DFT results

NbScB₄ (Cmcm); r²SCAN; cell volume V (Z = 4): 227.0 Å³
Al₃Ni₂Th (P6/mmm); r²SCAN; cell volume V: 98.22 Å³; number of formula units Z: 1; volume per atom: 16.37 Å³
Al₂ScB₅N₈ (Cm); PET-OMAD-S (machine-learned potential); cell volume V (32 atoms): 251.8 Å³; volume per atom: 7.867 Å³
Pt₂ScGe (Cmcm); PET-OMAD-S (machine-learned potential); cell volume V: 261.1 Å³; number of formula units Z: 4; volume per atom: 16.32 Å³
BeCd₃S₃Se (P4/mmm); PET-MAD-S 1.6 (machine-learned potential); cell volume V: 155.4 Å³; number of formula units Z: 1
Ta₂NiCo₆Si₂ (P3m1); BEEF-vdW; cell volume V: 135.8 Å³; number of atoms in the cell: 11; volume per atom: 12.34 Å³
AlGa₂In₄AsSb₆ (Cm); PET-MAD-S 1.6 (machine-learned potential); cell volume V (Z = 2): 876.6 Å³
Be₂SSe (I-42d); r²SCAN; cell volume V: 252.1 Å³; number of formula units Z: 4; volume per atom: 15.76 Å³
GaIn₃N₂As₂ (Cm); r²SCAN; cell volume V (16 atoms): 317.4 Å³; volume per atom: 19.84 Å³
SnCu₂P₂ (P-3m1); GGA-PBEsol; cell volume V (Z = 1): 82.23 Å³
W₂TiTa (Pmmm); GGA-PBEsol; cell volume V: 64.38 Å³; number of formula units Z: 1
LiBiO2 (P4/nmm); r2SCAN+D4; cell volume V: 110.4 Å³; number of atoms in the cell: 8
Ta (Fm-3m); rSCAN; cell volume V: 74.50 Å³; number of atoms in the cell: 4; volume per atom: 18.63 Å³
InSc₂BN₄ (R-3m); GGA-PBEsol; cell volume V (hexagonal axes): 241.3 Å³; number of formula units Z: 3; volume per atom: 10.06 Å³
AlPt₃ (Pm-3m); r²SCAN; cell volume V (4 atoms): 58.91 Å³
W3VS6Se2 (P3m1); PBE+D3(BJ); cell volume V: 212.7 Å³; number of formula units Z: 1; volume per atom: 17.72 Å³
NiCeBC (P4/nmm); r²SCAN; cell volume V: 100.6 Å³; number of atoms in the cell: 8; volume per atom: 12.58 Å³
V₃Si₂O₉H₄ (P31m); r2SCAN+U+rVV10; cell volume V: 181.8 Å³; number of atoms in the cell: 18
SnSe₂O₆ (P2₁/c); PBEsol+D3(BJ); cell volume V (18 atoms): 260.4 Å³
U₃CoCs₂O₁₂ (R-3m); r2SCAN+U; cell volume V (hexagonal axes): 923.9 Å³; number of atoms in the cell: 54; volume per atom: 17.11 Å³
InAuSSe (I2₁2₁2₁); PBE0 (remark: doubtful: this method may have relaxed the cell to another structure than the given one); cell volume V (16 atoms): 414.3 Å³; volume per atom: 25.90 Å³
AlB3N4 (Imm2); GFN1-xTB (tight binding) (remark: doubtful: it relaxed to a cell whose proportions differ from the given one's by over 8%); cell volume V (16 atoms): 184.1 Å³; volume per atom: 11.51 Å³
AgCu₇ (Fmmm); r²SCAN; cell volume V: 390.7 Å³; number of formula units Z: 4
ZrTe₃ (P4/mmm); GGA-PBEsol; cell volume V: 111.1 Å³; number of formula units Z: 1